Simulation summary

| formula | symmetry | system | theory | remark | result | observed |
|---|---|---|---|---|---|---|
| Zn2CoWO6 | R3 | at 300 K | r2SCAN+U | - | cutoff frequency for 50% of the phonon heat transport 69 cm-1; cutoff frequency for 90% of the phonon heat transport 274 cm-1 | - |
| rhombohedral Al2O3(01-12) on PbTe(111), lattice match 2 | - | - | r2SCAN+rVV10 | - | ideal work of separation (W_sep) 0.425 J/m²; shortest interatomic distance across the interface 2.59 Å; interfacial dipole 0.234 eV | - |
| Na8Ti5O14 | P-1 | - | DFT-r2SCAN | - | per-atom electron population of the occupied Ti(3d) states 2.0; occupied Ti 3d band center relative to the valence band maximum -2.44 eV; per-atom electron population of the occupied O(2p) states 5.0; occupied O 2p band center relative to the valence band maximum -1.66 eV | - |
| rock-salt RbCl | Fm-3m | - | PET-OMAD, harmonic, on a structure that the potential relaxed and DFT didn't | - | zone-center transverse-optic mode frequency ωTO 111 cm-1 | zone-centre TO phonon = 120.5 cm⁻¹ (NaCl type, infrared absorption) |
| ZnIn2O4 | P4122 | temperature: 300 | DFT-r2SCAN | - | largest principal value of the r2SCAN BTE lattice thermal conductivity tensor at 300 K 10.44 W m-1 K-1; isotope-pure κph at T = 300 K, averaged over directions (BTE, r2SCAN) 9.79 W m-1 K-1; four-phonon scattering fraction for heat-carrying modes at 300 K from the Boltzmann transport equation with r2SCAN 5.2 %; phonon mean free path at 50% cumulative lattice thermal conductivity at 300 K (BTE, r2SCAN) 156.5 nm; lattice contribution to the thermal conductivity along a at 300 K (Boltzmann transport, r2SCAN functional) 9.41 W m-1 K-1; lattice thermal conductivity along the b axis at 300 K (BTE, r2SCAN) 9.41 W m-1 K-1 | - |
| V4MoSb4 | I4/m | - | r2SCAN+SOC | - | orbital contribution to the V magnetic moment with spins oriented along the c axis -0.021 Bohr magnetons; orbital contribution to the V magnetic moment with spins oriented along the a axis -0.020 Bohr magnetons | - |
| BaSrS2 | R-3m | at 600 K | r2SCAN+rVV10 | - | cubic-to-harmonic force ratio in percent at classical thermal displacements 26; percent 4-phonon contribution to τ⁻¹ of heat-carrying phonons 13; off-diagonal contribution to lattice thermal conductivity in percent 4 | - |
| Ta2Nb2CN | P-3m1 | - | PET-MAD-S 1.6 (machine-learned potential) | - | elastic modulus C44 53.03 GPa; ν (Hill average) 0.353; isotropic aggregate VP 5.338 km/s; transverse wave speed cT in a polycrystalline solid 2.544 km/s; θD from the mean sound velocity 355.5 K | - |
| CaYSeS | R3m | - | DFT-r2SCAN | metallic, and in good metals electrons carry most of the heat | K/μ 1.53; P-wave velocity VP 5.63 km/s; transverse sound velocity 3.33 km/s; average speed of sound 3.69 km/s; Debye temperature (ΘD) 384 K; minimum lattice thermal conductivity 0.84 W m-1 K-1 | - |
| β-(InxGa1−x)2O3 (x = 0.125)/β-Al0.75In0.5Ga0.75O3 heterojunction (substrate: β-In0.25Ga1.75O3(001)) | - | - | a dielectric-dependent hybrid+SOC | this method failed a lab check: barrier for holes | valence-band edge of β-In0.25Ga1.75O3 above that of β-Al0.75In0.5Ga0.75O3 -0.0611 eV | - |
| Sr2Zn3GaSn4 | P-4m2 | - | DFT-r2SCAN | - | shortest Zn–Sn bond length 2.61 Å; shortest Ga–Sn bond length 2.77 Å; shortest Sr–Sn bond length 3.58 Å | - |
| La2Mn2O3Se2 | I4/mmm | at 300 K | DFT-r2SCAN | - | 50% thermal conductivity accumulation frequency at 100 nm grain size 102 cm-1; 90% thermal conductivity accumulation frequency at 100 nm grain size 361 cm-1 | - |
| TiCo4Al3 | I4/mmm | - | DFT-r2SCAN | - | enthalpy of formation -0.6 eV/atom | - |
| BeIn2Te4 | I-4 | - | r2SCAN+rVV10 | - | differential Raman cross-section per unit volume of the most intense peak above 50 cm⁻¹ 9631.0 10⁻⁹ per cm and steradian; total Raman dS/dΩ (non-LO modes with ω > 50 cm⁻¹) 29776.6 10⁻⁹ per cm and steradian; area fraction of the strongest peak in the Raman spectrum 32 %; highest zone-centre vibrational wavenumber excluding the longitudinal-optical (LO) shift 451 cm-1 | - |
| Na10EuSn12 | I-43m | - | DFT-r2SCAN | - | formation energy relative to the convex hull 0.0 meV per atom; cohesive energy (E_coh) 2.60 eV/atom; crystallographic density Dx 4.23 g/cm³; formation energy E_f calculated with spin–orbit coupling (SOC) -0.341 eV/atom | - |
| calcite-type GaBO3 | R-3c | at 300 K | DFT-r2SCAN | - | 50% thermal conductivity accumulation frequency at 100 nm grain size 145 cm-1; 90% thermal conductivity accumulation frequency at 100 nm grain size 332 cm-1 | - |
| Mg3MoB8 | P6/mmm | - | isotropic Eliashberg theory in r2SCAN | - | superconducting Tc within the isotropic approximation to Eliashberg theory 5.9 K | - |
| In3IBr2 | I4/mmm | - | r2SCAN+rVV10 | - | formation energy relative to the convex hull 82 meV per atom; cohesive energy (E_coh) 2.65 eV/atom; crystallographic density Dx 4.71 g/cm³; formation energy E_f calculated with spin–orbit coupling (SOC) -0.575 eV/atom | - |
| La3InO6 | Cmc21 | H_i center | r2SCAN with HSE06 band edges | - | ε(+/-) − Ev 3.15 eV; Ec − ε(+/-) 1.13 eV | - |
| Ba6Bi3P | P21/c | - | r2SCAN+rVV10 | - | elastic stiffness constant C46 -0.7 GPa | - |
| Rb6BaI8 | Fm-3m | - | DFT-HSE06 | - | calculated electronic band gap 5.0 eV | - |
| Pd5TlP | P4/mmm | - | DFT-r2SCAN | - | per-atom electron population of the occupied Pd(4d) states 9.2; palladium 4d band centre (filled states only, Fermi level at zero) -3.08 eV; per-atom electron population of the occupied Tl(6s) states 1.3; thallium 6s band centre (filled states only, Fermi level at zero) -7.12 eV; per-atom electron population of the occupied Tl(6p) states 1.9; thallium 6p band centre (filled states only, Fermi level at zero) -3.62 eV | - |
| Cu2MoTe4 | I-42m | - | r2SCAN+SOC | The undoped crystal's own electrons and holes change the coefficient by 10 μV/K or more up to 10¹⁹ per cm³ at 600 K and up to 10²⁰ at 900 K, and the second set's often at heavier doping and lower temperature too. Those values hang on the gap, and on giving electrons and holes the same relaxation time. r2SCAN usually makes a gap too narrow. HSE06 gives these bands a gap of 0.71 eV | undoped electrical conductivity over relaxation time along the a axis at 300 K 0.00083 ×10¹⁸ per Ω m s; undoped electrical conductivity over relaxation time along the a axis at 600 K 0.17 ×10¹⁸ per Ω m s; undoped electrical conductivity over relaxation time along the a axis at 900 K 1.2 ×10¹⁸ per Ω m s; intrinsic electrical conductivity in the c direction divided by the relaxation time at 300 K 0.00046 ×10¹⁸ per Ω m s; intrinsic electrical conductivity in the c direction divided by the relaxation time at 600 K 0.060 ×10¹⁸ per Ω m s; intrinsic electrical conductivity in the c direction divided by the relaxation time at 900 K 0.42 ×10¹⁸ per Ω m s | - |
| AuInSb | P3m1 | - | DFT (LDA) | - | density of states within about 0.2 eV of the Fermi energy 0.534 states/eV per atom; average Fermi velocity 9.864 10⁵ m/s | - |